Computed values

formula; symmetry; method; result
AlBP2; R3m; r2SCAN; "unit-cell volume (hexagonal axes) 382.5 Å³; number of formula units Z 6"
HfTiNbVO8; Pm; PBEsol; unit-cell volume (12 atoms) 133.2 Å³
PbZrO3 (lead zirconium oxide); R-3, #148; r2SCAN; "unit-cell volume (hexagonal axes) 524.1 Å³; number of formula units Z 6; volume per atom 17.47 Å³"
BaSi2 (barium silicide); P6/mmm, #191; PBEsol; "unit-cell volume 72.52 Å³; number of atoms in the cell 3; volume per atom 24.17 Å³"
InAlN2; Pna2_1, #33; r2SCAN; "unit-cell volume 203.5 Å³; number of atoms in the cell 16"
BePbSb2; I-42d, #122; HSE06; "unit-cell volume 463.5 Å³; number of atoms in the cell 16"
PdAgSn8; C222; PBE; "unit-cell volume 512.1 Å³; number of formula units Z 2; volume per atom 25.60 Å³"
Pb2ZrTiO6; P4mm; PBE; "unit-cell volume 142.6 Å³; number of atoms in the cell 10"